DFT results

Calculations on Sr2EuCu2RuO8 [P4/mmm] with r²SCAN+U yield an avg. Bader charge (Sr) of 1.65 e, an avg. Bader charge (Eu) of 2.04 e, an avg. Bader charge (Cu) of 1.12 e, an avg. Bader charge (Ru) of 2.15 e and an avg. Bader charge (O) of -1.22 e.
With DFT-r2SCAN, we obtain for YAuOTe [P4/nmm] a shortest Y–O bond length of 2.27 angstrom, a closest Au–Au contact distance of 2.83 angstrom and a shortest Au–Te bond length of 2.94 angstrom.
Calculations on C13H18O3 [P21] with DFT-HSE06 yield a calculated bandgap of 5.44 eV.
Calculations on Cd2Ga3CrO8 [R-3m] with r²SCAN+U yield a valence-band separation E_v1 − E_v2 within the VBM spin channel of 0.03 eV.
Calculations on D022 VAl3 [I4/mmm] with DFT-PBEsol yield a calculated bandgap of 0.00 eV.
Calculations on ZnGeAsP(001) surface [Cc] (terminated by a half layer of AsP, with ZnGe beneath, from the bulk band edges) with DFT-HSE06 yield a valence band maximum below the vacuum level of 5.51 eV.
With r²SCAN+rVV10, we obtain for NaGa(NH2)4(010) surface [P21/c] (terminated by 2 H (out of N6H4), with N (out of NaGaNH2), 2 H, H, NaGaH2 (out of NaGaNH2), H, N6H2 (out of N6H4), H and NaGaNH2 beneath) a Δz of surface H (positive away from the slab center) of -0.01 angstrom.
With MACE-MPA-0 (machine-learned potential), we obtain for K3CrH6 [Fm-3m] a longitudinal wave speed c_L in a polycrystal of 5.361 km s⁻¹, a transverse acoustic velocity v_T in polycrystalline form of 3.124 km s⁻¹ and a Debye characteristic temperature from elastic data of 417.8 K.
Calculations on an oxygen-site vacancy (VO) in CaSn(BO3)2 [R-3] (growth conditions most conducive to defect formation) with r²SCAN with HSE06 band edges (remark: further charges may be stable) yield a defect formation energy at the valence band maximum (q = +2) of -3.56 eV, a defect formation energy at the valence band maximum (q = +1) of -0.34 eV and a defect formation energy at the valence band maximum (q = 0) of 2.64 eV.
With a thermal average over PBEsol's bands (fitted to HSE06's, with spin-orbit coupling), we obtain for ordered Mg0.75Hg0.25S [P-43m] a valence-band conductivity effective mass based on HSE06 bands of 1.636 m_e.
With DFT-r2SCAN, we obtain for Ba3Sr6Ir [Cmcm] a calculated band-gap energy (incl. SOC) of 0.00 eV.
With DFT-r2SCAN, we obtain for BaAu2Ga3 [P6/mmm] a Ba 5d partial density of states at the Fermi level per eV per Ba atom of 0.39, an Au 5d partial density of states at the Fermi level per eV per Au atom of 0.094, a Ga 4s partial density of states at the Fermi level per eV per Ga atom of 0.077 and a Ga 4p partial density of states at the Fermi level per eV per Ga atom of 0.39.
Calculations on CsInVCl6 [P312] (spiral magnetic structure, 90° turn angle) with LDA+U yield a largest on-site spin moment of 2.376 μ_B and an energy relative to the ferromagnetically initialized solution of 0.005 meV per V atom.
Calculations on Dy8CoGa3 [P63mc] with DFT-r2SCAN yield a formation enthalpy of -0.46 eV atom⁻¹.
Calculations on ordered Zr3In0.5Al0.5 [Pm-3] with DFT-r2SCAN yield an ω_p of 3.44 eV, an rms band velocity at the Fermi level of 2.87 ×10⁵ m/s and a bulk resistivity × electron mean free path of 14.2 ×10⁻¹⁶ Ω m².
With r²SCAN shifted to the HSE06 gap, we obtain for Li3Cu3Ta2S8 [I222] a n (E ∥ a, λ = 589 nm) of 2.51, a n_b(589 nm) of 2.24 and an index of refraction for c-polarized light (589 nm) of 2.41.
With DFT-HSE06, we obtain for Li3Ni4SbO8 [C2/m] a calculated minimum direct band gap of 3.29 eV and a calculated band-gap energy (incl. SOC) of 3.29 eV.
Calculations on hafnium oxide with a Mo3Ni overlayer with r²SCAN with HSE06 band edges (remark: a learned potential made the glass; doubtful) yield a p-SBH of 3.88 eV.
Calculations on Ga vacancy in InGa3Se4 [P63mc] (site 2a at 0 0 0.08) with DFT-HSE06 yield a (0/−1) defect level above the top of the valence band of 0.06 eV and a (0/−1) defect level below the bottom of the conduction band of 1.49 eV.
Calculations on CsRbK2OCl2 [I4mm] with DFT-HSE06 yield a calculated bandgap of 2.32 eV.
Calculations on LiTlZrF6 [P312] (-3% (0001) biaxial strain) with DFT-r2SCAN yield a mean atomic volume of 16.6 Å3/atom.
Calculations on ordered Ga0.5Al0.5Te0.5S0.5 [P3m1] with DFT (LDA) (remark: doubtful) yield a hole conductivity effective mass (directional harmonic mean) of 0.244 m_e.
With DFT-PBEsol, we obtain for YLuVAsO8 [I-4m2] a formation enthalpy of -2.77 eV atom⁻¹.
Calculations on HfNbC2 [R-3m] with derived from the RPA on the volume (on r²SCAN's orbitals) yield a RPA mass density of 10.49 g cm⁻³.